Simulation summary

HfVSi2 [Pmmm] by PET-OMat-S (machine-learned potential) => unit cell volume (Z = 1) 61.45 Å³